Simulation summary

## ZnH2C4O4 [C2/c]
r²SCAN results
E_hull: 189 meV atom⁻¹
cohesive energy (E_coh): 5.17 eV/atom
density ρ: 2.49 g/cm3

## C6H2Cl3NO2 [P-1]
r2SCAN+rVV10 results
E_hull: 405 meV atom⁻¹
cohesive energy (E_coh): 4.78 eV/atom
density ρ: 1.94 g/cm3

## ScSb3Te6 [R-3m]
r2SCAN+rVV10 results
E_hull: 8 meV atom⁻¹
cohesive energy (E_coh): 3.21 eV/atom
density ρ: 6.03 g/cm3
ΔE_f with SOC: -0.439 eV/atom

## VCr2CeO6 [R3]
r2SCAN+U results
E_hull: 93 meV atom⁻¹
density ρ: 5.90 g/cm3

## LuLiRb2Sb2 [Ibam]
r2SCAN+rVV10 results
E_hull: 0.0 meV atom⁻¹
cohesive energy (E_coh): 3.09 eV/atom
density ρ: 4.65 g/cm3
ΔE_f with SOC: -0.847 eV/atom

## Tl3SeI [P63/mmc]
r2SCAN+rVV10 results
E_hull: 38 meV atom⁻¹
cohesive energy (E_coh): 2.76 eV/atom
density ρ: 7.52 g/cm3
ΔE_f with SOC: -0.448 eV/atom

## C2H8ONI [P-1]
r2SCAN+rVV10 results
E_hull: 100 meV atom⁻¹
cohesive energy (E_coh): 3.75 eV/atom
density ρ: 2.36 g/cm3
ΔE_f with SOC: -0.424 eV/atom

## KYb(SO4)2 [P-1]
r²SCAN results
E_hull: 0.0 meV atom⁻¹
cohesive energy (E_coh): 4.78 eV/atom
density ρ: 4.29 g/cm3
ΔE_f with SOC: -2.166 eV/atom

## PuUY2O8 [Pmmm]
r2SCAN+U results
E_hull: 8 meV atom⁻¹
density ρ: 8.61 g/cm3

## CsMgMnCl6 [C2]
r2SCAN+U+rVV10 results
E_hull: 52 meV atom⁻¹
density ρ: 2.61 g/cm3

## Mn3Fe2TiP6O24 [P1]
r2SCAN+U results
E_hull: 66 meV atom⁻¹
density ρ: 3.43 g/cm3

## Ge2ON2 [Cc]
r²SCAN results
E_hull: 36 meV atom⁻¹
cohesive energy (E_coh): 4.66 eV/atom
density ρ: 4.74 g/cm3